Calculated properties

At the MACE-MPA-0 (machine-learned potential) level, AlCoTa in #65 shows a unit-cell volume (12 atoms) of 171.3 Å³.